First-principles data

| formula | space group | method | mean linear thermal expansion at 300 K by a learned potential [10⁻⁶/K] | mean linear thermal expansion from 300 to 1000 K by a learned potential [10⁻⁶/K] | mean Grüneisen parameter at 300 K by a learned potential | thermal pressure coefficient at 300 K by a learned potential [MPa/K] | thermal expansion along a at 300 K by a learned potential [10⁻⁶/K] | thermal expansion along b at 300 K by a learned potential [10⁻⁶/K] |
|---|---|---|---|---|---|---|---|---|
| Li5Zn2Ni3In5O15 | Imm2, #44 | a learned potential, quasi-harmonic to first order, on a structure that the potential relaxed and DFT didn't | 11.4 | 13.1 | 1.47 | 4.84 | 12.3 | 10.7 |